Calculated properties

crystal  symmetry  case  theory  remark  result
cubic TiW2Co  Fm-3m, #225  -  DFT (PBEsol)  the magnetic order is undecided  largest atomic moment 1.06 μB; magnetisation 0.00 T; size of the spin polarisation at Fermi level 0.00 %; lead of parallel spins over the best other order -2 meV per magnetic atom
tetragonal Hf4PdAu  P4/mmm, #123  -  r2SCAN meta-GGA  -  mean interband ε2 from 800 to 2500 nm 35
rhombohedral MgZr2  R-3m, #166  -  r2SCAN meta-GGA  -  reflectance (450 nm) 62 %; reflectance (550 nm) 58 %; reflectance (633 nm) 61 %; reflectance (650 nm) 62 %
Ag3GaAl2  P21/m  -  r2SCAN meta-GGA  -  unscreened plasma energy of free electrons 5.62 eV; least unscreened plasma energy over polarisations 5.03 eV; lowest plasmon 11.48 eV; plasmonic quality −ε1/ε2 at 633 nm 0.45; sunlight absorbed by an opaque piece 25 %; daylight through a 10 nm film 14 %
rhombohedral ordered AlAs0.75Sb0.25  R3m, #160  using the Ga4As3Sb cell parameters  HSE06 hybrid DFT  -  computed band gap 1.3 eV
cubic V2SiS4  Fd-3m, #227  -  HSE06 hybrid DFT  -  computed least direct gap 1.72 eV
tetragonal Ni2ZnAl  P4/mmm, #123  -  r2SCAN meta-GGA  -  elastic constant (C11) 193 GPa; elastic constant (C12) 164 GPa; elastic constant (C13) 163 GPa; elastic constant (C33) 187 GPa; elastic constant (C44) 128 GPa; elastic constant (C66) 126 GPa
tetragonal NaLi2TaSe4  P-42m, #111  -  r2SCAN+rVV10  -  energy above hull 66 meV/atom; cohesive energy 4.05 eV/atom; density 3.27 g/cm³; formation energy with spin-orbit coupling -1.108 eV/atom
monoclinic C8H7KO2S  P2_1/c, #14  Vac_H, 4e (0.34, 0.21, 0.29), μi from equilibrium with the host's decomposition phases  r2SCAN+rVV10 with HSE06 band edges  -  formation energy with Fermi level at valence band top (charge +1) -0.15 eV; formation energy with Fermi level at valence band top (charge 0) 1.76 eV; formation energy with Fermi level at valence band top (charge -1) 5.53 eV
monoclinic LiCa2NpSe4  P2/m, #10  -  r2SCAN+rVV10  -  effective density of valence states at 300 K 4.5e+19 per cm³; distance to the next valence band of its spin 0.03 eV; distance to the valence top of the other spin 1.29 eV
cubic Na3VP3O9N  P2_13, #198  -  r2SCAN+U  -  energy above hull 0.0 meV/atom; density 2.94 g/cm³
hexagonal V4ZnGeN2  P-6m2, #187  -  r2SCAN meta-GGA  -  nearest neighbours (V–N) 1.99 Å; nearest neighbours (V–Ge) 2.64 Å; nearest neighbours (V–Zn) 2.73 Å
monoclinic Sr2AgPuO6  C2/m, #12  -  r2SCAN+U  -  electrons per atom (filled shells, Ag 4d) 9.7; band centre from the valence band top (filled shells, Ag 4d) -2.25 eV; electrons per atom (filled shells, Pu 6d) 1.7; band centre from the valence band top (filled shells, Pu 6d) -4.31 eV; electrons per atom (filled shells, Pu 5f) 4.7; band centre from the valence band top (filled shells, Pu 5f) -2.70 eV
monoclinic ScPd2Al2  C2/m, #12  -  r2SCAN meta-GGA  -  shear modulus 55.3 GPa; Young's modulus 143 GPa; Poisson ratio 0.29; density 6.16 g/cm³; hydrostatic bulk modulus 112 GPa; universal anisotropy index 0.37
hexagonal Sc3FeAl3Si2  P-62m, #189  -  r2SCAN+SOC  -  orbital moments (spins along a, Sc) -0.001 μB
Ni3Se8  R-3  -  r2SCAN meta-GGA  -  log moment slope with log volume 1.09; hydrostatic bulk modulus 62.0 GPa
tetragonal MgScHf  I4mm, #107  -  DFT (PBEsol)  -  energy of formation 0.0 eV/atom
amorphous strontium-titanium-oxygen (20 at.% Sr, 20 at.% Ti and 60 at.% O)  -  C_O, mean of the sampled sites, Fermi energy at the valence band edge, μC from graphite, other μ from molecular O2  r2SCAN meta-GGA  the same calculation in HSE06 failed its lab check; a learned potential made the glass  formation energy (charge +2) 3.27 eV; formation energy (charge +1) 5.41 eV; formation energy (charge 0) 7.91 eV; formation energy (charge -1) 10.63 eV; formation energy (charge -2) 13.22 eV
Y3Ni2Rh2Si4  Immm  -  r2SCAN meta-GGA  -  energy of formation -1.0 eV/atom
VPt2 contact on InP(110)  -  -  r2SCAN with HSE06 band edges  this method failed its lab check  electron barrier 0.40 eV; hole barrier 0.94 eV
tetragonal SrPdSn3  I4mm, #107  -  r2SCAN meta-GGA  -  nearest neighbours (Pd–Sn) 2.61 Å; nearest neighbours (Sr–Sn) 3.55 Å
monoclinic FrAu2CuS2  C2/m, #12  -  DFT (PBEsol)  -  static permittivity 8
(0 0 1) orthorhombic YAu3 surface  Pmmn, #59  terminated by 2 Au over YAu  r2SCAN meta-GGA  -  outer atoms move out from slab middle (Au) -0.06 Å
hexagonal Ta6BSi2  P-62m, #189  -  DFT (PBEsol)  -  lowest optical phonon at the zone centre (negative if imaginary) -80.07 cm⁻¹
tetragonal scandium monosilicide (ScSi)  I4_1/amd, #141  (1 1 0) surface  r2SCAN meta-GGA  -  work function 4.0 eV
NASICON-type RbSn2(PO4)3  -  F_O, 18f (0.03, 0.83, 0.1)  HSE06 hybrid DFT  further charges may be stable  transition level above valence band (+1/-1) 4.54 eV; transition level below conduction band (+1/-1) 1.16 eV
tetragonal MgTaCo2  P4/mmm, #123  -  r2SCAN meta-GGA  -  elastic constant (C11) 249 GPa; elastic constant (C12) 84.5 GPa; elastic constant (C13) 57.9 GPa; elastic constant (C33) 169 GPa; elastic constant (C44) 77.4 GPa; elastic constant (C66) 95.4 GPa
monoclinic arsenic nitride (AsN)  C2/m, #12  -  DFT-LDA  -  volume 21 Å³/atom
monoclinic tellurium dioxide (TeO2)  C2/c, #15  H_i  r2SCAN+rVV10 with HSE06 band edges  -  unpaired electrons (charge +1) 0.00; unpaired electrons (charge 0) 1; unpaired electrons (charge -1) 0.00
monoclinic Ba2Mg3Ga2  C2/m, #12  -  r2SCAN meta-GGA  -  states at the Fermi level per eV per atom of its element (Ba 5d) 0.74; states at the Fermi level per eV per atom of its element (Ga 4s) 0.047; states at the Fermi level per eV per atom of its element (Ga 4p) 0.63
monoclinic Sr2CdPAs  P2_1/m, #11  -  DFT (PBEsol)  -  energy of formation -0.9 eV/atom
Ba2CaAl2Sb4  C2/m  -  r2SCAN+rVV10  -  band centre from the valence band top (filled shells, Sb 5p) -2.24 eV